Calculated properties

BeInAlTe3Se (space group P1)
functional: GGA-PBEsol
average bond length from Te to its 3 closest atoms: 2.625 Å